We ran r2SCAN meta-GGA on rhombohedral NbLu₂LiO₆ (R3) and found that its unit cell volume (hexagonal axes, Z = 3) is 379.1 Å³ and its volume per atom is 12.64 Å³.
When monoclinic Mn₄Pb₇O₁₅ (Pc) is calculated with r2SCAN+U, the unit cell volume is 740.5 Å³, the number of formula units Z is 2 and the volume per atom is 14.24 Å³.
We ran r2SCAN meta-GGA on tetragonal Sn₅HfN₈ (I-4) and found that its cell volume V is 423.8 Å³ and its number of atoms in the cell is 28.
We ran DFT-LDA on Sn2Zn5S6Se (R3m) and found that its unit cell volume (hexagonal axes, Z = 3) is 918.6 Å³ and its volume per atom is 21.87 Å³.
We ran DFT (PBEsol) on Ti3C2N (I4/mmm) and found that its cell volume (Z = 2) is 116.3 Å³ and its volume per atom is 9.692 Å³.
When monoclinic ReSb₇As₂₄Te₄₈ (Cm) is calculated with r2SCAN+rVV10, the unit cell volume is 4960 Å³ and the number of atoms in the cell is 160.
We ran DFT-LDA on hexagonal MoP (P-6m2) and found that its volume of the conventional unit cell (Z = 1) is 27.85 Å³.
When La2Ni2I (I4/mmm) is calculated with r2SCAN meta-GGA, the volume of the unit cell is 252.3 Å³ and the number of atoms in the cell is 10.
When OsO3 (P6/mmm) is calculated with HISS, the conventional cell volume is 39.50 Å³ and the number of atoms in the cell is 4.
When PbSnSeTe (R3m) is calculated with r2SCAN meta-GGA, the cell volume (hexagonal axes, Z = 3) is 370.7 Å³.
When Cs2GaH4F (P4/mmm) is calculated with SevenNet-0 (machine-learned potential), the cell volume (8 atoms) is 175.2 Å³.
We ran r2SCAN meta-GGA on PtSi (C2/m) and found that its cell volume V is 129.5 Å³ and its number of atoms in the cell is 8.
When rhombohedral KTaP₂O₈ (R-3) is calculated with r2SCAN meta-GGA, the cell volume V (hexagonal axes, Z = 3) is 532.1 Å³.
We ran optB88-vdW on tetragonal CdNaPO₄ (I-4) and found that its unit cell volume (14 atoms) is 218.3 Å³ and its volume per atom is 15.59 Å³.
We ran r2SCAN+rVV10 on LaZn (Pm-3m) and found that its unit cell volume (2 atoms) is 52.15 Å³ and its volume per atom is 26.08 Å³.
We ran r2SCAN meta-GGA on rhombohedral NiCoIn₂Sb₂ (R3m) and found that its unit cell volume (hexagonal axes, 18 atoms) is 353.3 Å³.